* CsCl-type CdSc: r2SCAN volume of the conventional unit cell 43.68 Å³, number of atoms in the cell 2